DFT results

rock-salt LaSe / r2SCAN meta-GGA / unit cell volume: 227.8 Å³ / number of atoms in the cell: 8
monoclinic RhPtBi2 (Pm) / r2SCAN meta-GGA / cell volume V (4 atoms): 84.48 Å³
A15 Nb3Sn (Pm-3n) / DFT (PBEsol) / conventional cell volume: 145.4 Å³ / number of formula units Z: 2 / volume per atom: 18.18 Å³
tetragonal Cs2HgCl2F2 (I4/mmm) / r2SCAN+rVV10 / volume of the unit cell (Z = 2): 374.4 Å³
monoclinic Ca5(BO3)3F (Cm) / DFT-LDA / cell volume (36 atoms): 429.5 Å³
SrAuSi (P63/mmc) / DFT (PBEsol) / conventional cell volume (6 atoms): 143.9 Å³ / volume per atom: 23.98 Å³
rhombohedral PbSnF4 (R-3m) / DFT (PBEsol) / unit cell volume (hexagonal axes, 18 atoms): 298.8 Å³
tetragonal Y2GaAl (P4/mmm) / MS1 / volume of the unit cell (4 atoms): 92.34 Å³
trigonal Tl3AgAu2Cl9 (P-3m1) / r2SCAN+rVV10 / unit-cell volume: 381.1 Å³ / number of formula units Z: 1 / volume per atom: 25.41 Å³
SrGa2Se4 (I422) / r2SCAN meta-GGA / volume of the unit cell (14 atoms): 379.0 Å³
orthorhombic Pd2GeSi (Pmc2_1) / r2SCAN meta-GGA / unit cell volume: 123.6 Å³ / number of formula units Z: 2
tetragonal CsKLiLaCl6 (I-4m2) / DFT (PBE) / unit cell volume (20 atoms): 620.2 Å³ / volume per atom: 31.01 Å³
half-Heusler HfPtPb / OFR2 / cell volume: 261.2 Å³ / number of atoms in the cell: 12 / volume per atom: 21.77 Å³
trigonal Co2CuTe (P-3m1) / r2SCAN meta-GGA / unit cell volume: 135.6 Å³ / number of formula units Z: 2 / volume per atom: 16.95 Å³
monoclinic ZrSnSi2CGe3 (Cm) / PET-MAD-S 1.6 (machine-learned potential) / conventional cell volume: 323.2 Å³ / number of formula units Z: 2
Ti (Fm-3m) / EAM (force field) / unit cell volume (4 atoms): 71.69 Å³ / volume per atom: 17.92 Å³
orthorhombic TiMoPt2Al4 (Pmmm) / r2SCAN meta-GGA / unit cell volume (8 atoms): 119.5 Å³ / volume per atom: 14.94 Å³
rhombohedral Lu2CI2 (R-3m) / r2SCAN+rVV10 / volume of the conventional unit cell (hexagonal axes): 378.0 Å³ / number of atoms in the cell: 15
cubic MgAl6P4Te4 (F-43m) / r2SCANh / cell volume V: 1522 Å³ / number of formula units Z: 4 / volume per atom: 25.37 Å³
cubic Ta7Ru (Im-3m) / DFT (PBEsol) / unit-cell volume: 271.9 Å³ / number of formula units Z: 2
trigonal Ca2NF (P-3m1) / DFT (PBEsol) / cell volume V: 61.50 Å³ / number of atoms in the cell: 4
Mg6SnO8 (P4332) / HSE06 hybrid DFT / cell volume V: 613.2 Å³ / number of atoms in the cell: 60
TaWSi4 (Cmmm) / DFT (PBEsol) / unit cell volume (Z = 2): 166.2 Å³
ilmenite-type LiNbO3 (R-3) / SevenNet-l3i5 (machine-learned potential) / conventional cell volume (hexagonal axes): 350.5 Å³ / number of atoms in the cell: 30